{"compound": "Y10In3As3 (yttrium indium arsenide)", "space_group": "P-62m", "method": "r²SCAN", "unit-cell volume [Å³]": 427.8, "number of atoms in the cell": 16}
{"compound": "LuIn3 intermetallic", "space_group": "Pm-3m", "method": "PET-OMAD-S (machine-learned potential)", "unit cell volume [Å³]": 92.90, "number of formula units Z": 1}
{"compound": "Zn4Be3H4Te5", "space_group": "C2", "method": "r2SCAN+rVV10", "unit-cell volume (32 atoms) [Å³]": 631.7}
{"compound": "ordered Si0.625Ge0.375", "space_group": "Cm", "method": "GGA-PBEsol", "unit cell volume [Å³]": 334.6, "number of atoms in the cell": 16}